First-principles data

| Compound | Symmetry | Theory | Conventional cell volume [Å³] | Number of formula units Z |
|---|---|---|---|---|
| RbTlHg2Sb2 | P-3m1 | HSE06 | 208.2 | 1 |